Computed values

Q: What does N12 give for arsenopyrite-type FeAsTe?
A: The cell volume V is 202.0 Å³ and the number of formula units Z is 4.

Task: estimate the rSCAN result for intermetallic Au$_{2}$ZnGa$_{3}$ (Pn$\bar{3}$m).
Answer: cell volume V 223.0 Å³, number of formula units Z 2 and volume per atom 18.59 Å³

Q: What does SCAN give for A15 trichromium silicide?
A: The cell volume V is 88.58 Å³, the number of atoms in the cell is 8 and the volume per atom is 11.07 Å³.

Q: What does PBE give for alpha-quartz germanium oxide (P3$_{2}$21)?
A: The cell volume V is 129.3 Å³ and the number of formula units Z is 3.

Q: What does r2SCAN give for aluminum orthophosphate (I$\bar{4}$)?
A: The cell volume V (Z = 2) is 185.3 Å³.

Task: estimate the r2SCAN+rVV10 result for Sc6Pt8F3 (Pm-3m).
Answer: cell volume V 730.8 Å³, number of formula units Z 1 and volume per atom 42.99 Å³

Task: estimate the SevenNet-l3i5 (machine-learned potential) result for intermetallic WNb$_{2}$Mo$_{3}$Co$_{7}$ (R3m).
Answer: cell volume V (hexagonal axes) 509.9 Å³ and number of atoms in the cell 39

Q: What does PET-OMAD-S (machine-learned potential) give for In$_{5}$N$_{2}$PAs$_{2}$ (R3m)?
A: The cell volume V (hexagonal axes, Z = 3) is 664.3 Å³ and the volume per atom is 22.14 Å³.

Task: estimate the PET-OMat-S (machine-learned potential) result for VAu7 (Fm-3m).
Answer: cell volume V 567.7 Å³ and number of formula units Z 4

Q: What does PET-OMat-S (machine-learned potential) give for scheelite-type lead(II) tungstate (I4$_{1}$/a)?
A: The cell volume V is 378.2 Å³ and the number of atoms in the cell is 24.

Task: estimate the MACE-MPA-0 (machine-learned potential) result for titanium tungsten nitride (TiWN) (P3m1).
Answer: cell volume V (Z = 1) 35.99 Å³

Task: estimate the HSE06 result for intermetallic LaIrGa$_{3}$ (I4mm).
Answer: cell volume V 200.4 Å³ and number of atoms in the cell 10